At the HSE06 level, Mg on Ga's site in GaF3 [R-3c] (remark: further charges may be stable) shows a trap level Et − Ev (0/-) of 1.31 eV and a trap depth Ec − Et (0/-) of 6.44 eV.
According to r2SCAN with HSE06 band edges, Si on the Ge site (Si_Ge) in BaGeSi3O9 [P-6c2] has a trap level Et − Ev (+/0) of 0.88 eV and a trap depth Ec − Et (+/0) of 5.12 eV.
At the r2SCAN with HSE06 band edges level, a Se interstitial (Se_i) in Zr2N2Se [P6_3/mmc] (remark: further charges may be stable) shows a trap level Et − Ev (2+/0) of 0.53 eV and a trap depth Ec − Et (2+/0) of 0.63 eV.
According to r2SCAN with HSE06 band edges, Bi on Ga's site in wurtzite GaN [P63mc] (remark: further charges may be stable) has a trap level Et − Ev (2+/+) of 1.22 eV, a trap depth Ec − Et (2+/+) of 1.98 eV, a trap level Et − Ev (+/0) of 1.96 eV and a trap depth Ec − Et (+/0) of 1.24 eV.
According to HSE06, Co at an interstitial site (Co_i) in glassy O-Al (40 at.% Al, balance O) (average over sites) (remark: this method failed its lab check; a learned potential made the glass) has a trap level Et − Ev (2+/+) of 2.99 eV, a trap depth Ec − Et (2+/+) of 2.47 eV, a trap level Et − Ev (+/0) of 4.57 eV and a trap depth Ec − Et (+/0) of 0.89 eV.
At the r2SCAN with HSE06 band edges level, a substitutional O impurity at the N site (O_N) in MgZrN2 [I4_1/amd] (remark: further charges may be stable) shows a trap level Et − Ev (+/0) of 1.59 eV and a trap depth Ec − Et (+/0) of 0.00 eV.
At the r2SCAN with HSE06 band edges level, Li on the Al site (Li_Al) in spodumene (LiAlSi2O6) (remark: further charges may be stable) shows a trap level Et − Ev (-/2-) of 2.74 eV and a trap depth Ec − Et (-/2-) of 4.80 eV.
According to r2SCAN with HSE06 band edges, a Sr interstitial (Sr_i) in ordered Ba0.25Sr0.75O [Cmmm] (remark: further charges may be stable) has a trap level Et − Ev (2+/+) of 3.69 eV.
According to r2SCAN+rVV10 with HSE06 band edges, the O vacancy (V_O) in O'-form P2O5 (Wyckoff position 8d at (0.13, 0.0, 0.29)) has a trap level Et − Ev (2+/0) of 2.77 eV, a trap depth Ec − Et (2+/0) of 4.67 eV, a trap level Et − Ev (0/-) of 5.12 eV, a trap depth Ec − Et (0/-) of 2.31 eV, a trap level Et − Ev (-/2-) of 5.14 eV and a trap depth Ec − Et (-/2-) of 2.30 eV.
At the r²SCAN level, a substitutional Ru impurity at the In site (Ru_In) in glassy O-In (40 at.% In, balance O) (average over sites) (remark: the same calculation in HSE06 failed its lab check; a learned potential made the glass) shows a trap level Et − Ev (3+/2+) of -0.03 eV, a trap level Et − Ev (2+/+) of 1.11 eV, a trap level Et − Ev (+/0) of 1.88 eV and a trap level Et − Ev (+/-) of 2.21 eV.
According to r2SCAN+rVV10 with HSE06 band edges, Mg on Cu's site in Cu2MgGeTe4 [I-42m] has a trap level Et − Ev (+/0) of 0.85 eV and a trap depth Ec − Et (+/0) of 0.03 eV.
According to r2SCAN with HSE06 band edges, Ti vacancy in La2Ti2SiO9 [C2/m] (site 4g at 0 0.24 0) has a trap level Et − Ev (3-/4-) of 1.65 eV and a trap depth Ec − Et (3-/4-) of 2.61 eV.
According to PBE0, a defect pair of a substitutional Al impurity at the Ga site and a substitutional N impurity at the O site (Al_Ga–N_O) in beta-Ga2O3 [C2/m] (remark: Al_Ga–N_O(+4) has rearranged away from the named sites; Al_Ga–N_O(+3) has rearranged away from the named sites; the host may rearrange around Al_Ga–N_O(+4)) has a trap level Et − Ev (4+/3+) of 1.39 eV.
At the r2SCAN+rVV10 with HSE06 band edges level, a substitutional N impurity at the Se site (N_Se) in AgAuTeSe3 [P2_1/m] (atomic position 2e: 0.4, 0.25, 0.35) shows a trap level Et − Ev (0/-) of 0.18 eV and a trap depth Ec − Et (0/-) of 0.05 eV.
According to r2SCAN with HSE06 band edges, As vacancy in LaAsO4 [I41/a] (remark: further charges may be stable) has a trap level Et − Ev (0/2-) of 2.96 eV, a trap depth Ec − Et (0/2-) of 3.32 eV, a trap level Et − Ev (2-/5-) of 3.32 eV and a trap depth Ec − Et (2-/5-) of 2.96 eV.
According to r2SCAN+rVV10 with HSE06 band edges, Te on the Zn site (Te_Zn) in ordered Cd0.5Zn0.5Te [Cm] (Wyckoff position 2a (0.75, 0, 0.42)) has a trap level Et − Ev (2+/+) of 0.04 eV, a trap depth Ec − Et (2+/+) of 1.80 eV, a trap level Et − Ev (+/0) of 0.40 eV, a trap depth Ec − Et (+/0) of 1.44 eV, a trap level Et − Ev (0/-) of 0.95 eV and a trap depth Ec − Et (0/-) of 0.89 eV.